First-principles data

Q: What does r2SCAN meta-GGA give for BiO6PdSb (space group No. 149) (calculated at 300 K)?
A: The κL ∥ a (within one 100 nm grain) is 5.5 W m-1 K-1, the lattice thermal conductivity along the b axis within a single 100 nm grain is 5.5 W m-1 K-1 and the lattice thermal conductivity κL of an individual 100 nm crystallite along the c axis is 4.2 W m-1 K-1.

Task: estimate the r²SCAN+U result for CaCrO7P2 (space group No. 2) (calculated at 600 K).
Answer: κL ∥ a (within one 100 nm grain) 1.5 W m-1 K-1, lattice thermal conductivity along the b axis within a single 100 nm grain 1.9 W m-1 K-1 and lattice thermal conductivity κL of an individual 100 nm crystallite along the c axis 1.1 W m-1 K-1